Rb2CdZn2Se4 (space group C2/m)
functional: r²SCAN+rVV10
mean electron mass: 0.21 m_e

trigonal BaNbRhO6 (space group #149)
functional: SevenNet-0 (machine-learned potential)
remark: without LO-TO splitting
top optical phonon: 644 cm-1

monoclinic CaRh2Bi2 (space group #11)
functional: DFT (r2SCAN)
resistivity times mean free path along worst axis: 42.6 ×10⁻¹⁶ Ω m²

Ca5Ga2Sb (space group I4/mcm)
functional: DFT (r2SCAN)
states at Fermi level with spin-orbit coupling: 0.43 per eV per atom

tetragonal Y2Sc (space group #139)
functional: DFT (r2SCAN)
net moment: 0.22 μB/atom

orthorhombic Co6Sn5Al (space group #65), +1.2% (010) biaxial strain
functional: DFT (PBEsol)
volume: 14.4 Å³/atom

KPuO(PO4) (space group C2/c)
functional: r²SCAN shifted to the HSE06 gap
calculated onset above band gap: 0.39 eV
onset of direct absorption at 10 per μm: 3.22 eV
direct absorption at 589 nm: 0.00 per μm
efficiency of an ideal solar cell 0.5 μm thick by direct absorption: 3.5 %

Dy2OS2 (space group P21/c), V on Dy's site, site 4e at 0.08 0.14 0.32
functional: r²SCAN with HSE06 band edges
remark: 4f levels left out
transition level above valence band (+2/+1): 0.34 eV
transition level below conduction band (+2/+1): 3.20 eV
transition level above valence band (+1/0): 0.99 eV
transition level below conduction band (+1/0): 2.55 eV
transition level above valence band (0/-1): 2.11 eV
transition level below conduction band (0/-1): 1.43 eV

Rb2SiS3 (space group C2/m)
functional: DFT (r2SCAN)
energy of formation: -1.31 eV/atom

monoclinic La8PdAl2 (space group #12)
functional: DFT (r2SCAN)
interband ε2 (3 eV): 11
interband ε2 (5 eV): 4.9

trigonal BaGaIO6 (space group #149)
functional: DFT (r2SCAN)
electron density of states mass: 0.60 m_e
effective density of conduction states at 300 K: 1.2e+19 per cm³
distance to the next conduction band: 3.42 eV
hole mass: 4.6 m_e
hole density of states mass: 13 m_e
effective density of valence states at 300 K: 1.2e+21 per cm³

cubic K2B6H6 (space group #225)
functional: DFT (r2SCAN)
bulk modulus: 18 GPa

K2Ag3Br8 (space group C2/m)
functional: r²SCAN+rVV10
net moment: 0.00 μB/atom

YZnPO (space group R-3m), +6.75% shear strain between [1-100] and [11-20]
functional: DFT (PBEsol)
calculated band gap: 0.64 eV

tetragonal LaIrGe3 (space group #107)
functional: DFT (r2SCAN)
elastic constant (C11): 202 GPa
elastic constant (C12): 59.0 GPa
elastic constant (C13): 75.1 GPa
elastic constant (C33): 183 GPa
elastic constant (C44): 48.9 GPa
elastic constant (C66): 54.6 GPa

BaSr2CaNi (space group P4/mmm)
functional: DFT (r2SCAN)
energy of formation: 0.04 eV/atom

Na2TlSbCl6 (space group R3)
functional: r²SCAN+rVV10
bulk modulus: 20 GPa

monoclinic Sr3BiV3O12 (space group #12)
functional: DFT (r2SCAN)
field gradient Vzz (Bi): -16.9 ×10²¹ V/m²
field gradient's asymmetry (Bi): 0.65
quadrupole coupling size (Bi): 172 MHz
highest NQR line (Bi): 27.7 MHz

monoclinic SrFeP2O7 (space group #14)
functional: r²SCAN+U
elastic constant (C11): 125 GPa
elastic constant (C12): 52.7 GPa
elastic constant (C13): 44.5 GPa
elastic constant (C22): 144 GPa
elastic constant (C23): 36.9 GPa
elastic constant (C33): 102 GPa

Y4IrCl5 (space group C2/m), 193Ir Mössbauer spectrum
functional: r²SCAN+rVV10
isomer shift against Ir metal (Ir): 3.47 mm/s

monoclinic Ba2GeO2S2 (space group #11)
functional: DFT (r2SCAN)
elastic constant (C44): 17.2 GPa
elastic constant (C55): 25.0 GPa
elastic constant (C66): 20.7 GPa
elastic constant (C15): -5.5 GPa
elastic constant (C25): 2.9 GPa
elastic constant (C35): 7.1 GPa

rhombohedral Ce6PuO12 (space group #148)
functional: r²SCAN+U
plasma frequency: 0.27 eV
rms Fermi velocity: 0.15 ×10⁵ m/s
resistivity times mean free path: 114 ×10⁻¹⁶ Ω m²
lowest plasma frequency: 0.26 eV
highest plasma frequency: 0.28 eV
resistivity times mean free path along best axis: 114 ×10⁻¹⁶ Ω m²

monoclinic GeSi2As3 (space group #12)
functional: r²SCAN+rVV10 shifted to the HSE06 gap
refractive index at long wavelengths: 3.28
electronic permittivity: 10.8
refractive index at 589 nm: 3.82
birefringence at long wavelengths: 0.166
birefringence at 589 nm: 0.112
onset of direct absorption at 1 per μm: 1.70 eV

wurtzite ZnS (space group #186)
functional: AM05
calculated band gap: 2.25 eV
lab value: band gap = 3.91 eV (2H, 2 K, gap at Gamma)